Formula & Space group & Case & Functional & Remark & Result & measured \\
\hline
orthorhombic PtAgCuAl & Pmmm, orthorhombic & - & WC & - & N(E) within ~0.2 eV of EF 0.377 states/eV per atom; avg. Fermi velocity vF 6.976 10⁵ m/s & - \\
ε-Cu₃Sn & Pmmn, orthorhombic & -2.4% biaxial strain in the (010) plane & PBEsol+D3(BJ) & - & N(E) within ~0.2 eV of EF 0.248 states/eV per atom & - \\
Zr₂CSn MAX phase & - & - & GGA-PBEsol & - & N(E) within ~0.2 eV of EF 0.403 states/eV per atom & - \\
monoclinic Ca₄Ni₄Al & C2/m, monoclinic & +1.5% biaxial strain in the (010) plane & r2SCAN+rVV10 & doubtful & N(E) within ~0.2 eV of EF 0.497 states/eV per atom & - \\
hexagonal Hf₆HgBi₂ & P-62m, hexagonal & - & GGA-PBEsol & - & N(E) within ~0.2 eV of EF 0.532 states/eV per atom; G_Hill 48.74 GPa; Hill-averaged Young's modulus 128.7 GPa; c11 189.5 GPa; c12 99.60 GPa; c13 89.63 GPa & - \\
tetragonal TaRuCo₂ & I4/mmm, tetragonal & +1.6% biaxial strain in the (001) plane & r²SCAN & - & N(E) within ~0.2 eV of EF 0.763 states/eV per atom; avg. Fermi velocity vF 3.102 10⁵ m/s; strain energy 9.038 meV per atom; mean in-plane stress (negative in compression) 7.082 GPa & - \\
tetragonal NiSi₂ & P4/mmm, tetragonal & - & rVV10 & - & N(E) within ~0.2 eV of EF 0.372 states/eV per atom; avg. Fermi velocity vF 6.581 10⁵ m/s & - \\
orthorhombic MnFe₂ & Cmcm, orthorhombic & +2.4% biaxial strain in the (100) plane, other dimensions held & HSE06 & - & N(E) within ~0.2 eV of EF 0.777 states/eV per atom; strain energy 27.52 meV per atom; mean in-plane stress (negative in compression) 17.61 GPa & - \\
LaZn₂As₂ & - & (10-11)-oriented slab, about 10 Å thick (on the ordered crystal's own axes), with Ga for the outermost Zn & WC & - & N(E) within ~0.2 eV of EF 0.246 states/eV per atom & - \\
trigonal TiMoReS₆ & P3m1, trigonal & at 2 GPa & rVV10 & - & N(E) within ~0.2 eV of EF 0.442 states/eV per atom; spin polarization P close to the Fermi level 34.18 %; highest spin moment of any atom 0.339 μ_B & - \\
orthorhombic Ca₄Mn₃Zn & Pmm2, orthorhombic & at 1.5 GPa & r²SCAN & - & N(E) within ~0.2 eV of EF 0.823 states/eV per atom; spin polarization P close to the Fermi level -28.99 %; highest spin moment of any atom 4.087 μ_B & - \\
Au2CuAl3 & P-3m1 & - & HSE06 & - & N(E) within ~0.2 eV of EF 0.216 states/eV per atom & - \\
tetragonal YTiGe & P4/nmm, tetragonal & on the lattice of YZrGe & GGA-PBEsol & - & N(E) within ~0.2 eV of EF 1.067 states/eV per atom & - \\
tetragonal MoRh₆Ga & P4/mmm, tetragonal & +2.4% uniaxial strain along [100], other dimensions held & r²SCAN & - & N(E) within ~0.2 eV of EF 0.635 states/eV per atom; longitudinal stress in uniaxial tension (+) or compression (−) 9.975 GPa & - \\
hexagonal Pd₆Cu₂Ge & P-62m, hexagonal & (10-10)-oriented surface, 18.8 Å film & r2SCAN+D3(BJ)+SOC & - & N(E) within ~0.2 eV of EF 0.438 states/eV per atom & - \\
HfAg & - & (001) film, about 13 Å thick, with Ta for the outermost Hf & LDA & - & N(E) within ~0.2 eV of EF 0.918 states/eV per atom & - \\
NiAs-type CrTe & - & - & HSE06 & - & N(E) within ~0.2 eV of EF 0.294 states/eV per atom; spin polarization P close to the Fermi level 100 %; highest spin moment of any atom 4.075 μ_B & ordered moment 2.45 μB (NiAs type, for Cr) \\
tetragonal Cu₈PdPt & P4/m, tetragonal & - & LDA & doubtful & N(E) within ~0.2 eV of EF 0.391 states/eV per atom & - \\
orthorhombic IrCuAl₂ & Cmme, orthorhombic & -2.4% uniaxial strain along [010], other dimensions held & HSEsol & - & N(E) within ~0.2 eV of EF 0.053 states/eV per atom; strain energy 9.301 meV per atom; longitudinal stress in uniaxial tension (+) or compression (−) -9.696 GPa & - \\
tetragonal La₂Rh₄NiPtB₂ & I4/mmm, tetragonal & - & rev-vdW-DF2 & - & N(E) within ~0.2 eV of EF 0.149 states/eV per atom & - \\
trigonal Hf₂CuZn₆ & P-3m1, trigonal & (10-10)-oriented surface, 9.2 Å film & BEEF-vdW & - & N(E) within ~0.2 eV of EF 0.626 states/eV per atom & - \\
cubic ordered W₀.₅Mo₀.₅ & Fd-3m, cubic & (111)-oriented surface, 10.9 Å film & TM & - & N(E) within ~0.2 eV of EF 0.456 states/eV per atom & - \\
orthorhombic Ca₂GaSi & Amm2, orthorhombic & (010)-oriented surface, 13.2 Å film & GGA-PBEsol & - & N(E) within ~0.2 eV of EF 0.479 states/eV per atom & - \\
orthorhombic Mo₂Co₃Si₄ & Imm2, orthorhombic & - & GGA-PBEsol & - & N(E) within ~0.2 eV of EF 0.771 states/eV per atom & - \\